Simulation summary

Cs3Fe2I2Cl7 (space group C2/m) by r2SCAN+U+rVV10 => net moment 0.00 μB/formula unit
VW12Pb (space group I4/mmm) by r²SCAN (remark: the magnetic order is undecided) => net moment 1.42 μB/formula unit
IrVO5 (space group C2/c) by r2SCAN+U => net moment 0.00 μB/formula unit
Cs2NbV3F12 (space group R-3m) by r2SCAN+U => net moment 10.00 μB/formula unit